Simulation summary

CuAg₂C₃N₃S₃ (Cm) / HSE12s / volume of the conventional unit cell (24 atoms): 520.0 Å³ / volume per atom: 21.67 Å³
ZnGa4As4S (R3m) / HSE06 / unit cell volume (hexagonal axes, 30 atoms): 673.8 Å³
wurtzite indium arsenide / PBEsol / unit cell volume: 112.9 Å³ / number of atoms in the cell: 4 / volume per atom: 28.24 Å³
Cs₅Co₂F₁₂ (R3m) / r2SCAN+U / conventional cell volume (hexagonal axes): 1159 Å³ / number of atoms in the cell: 57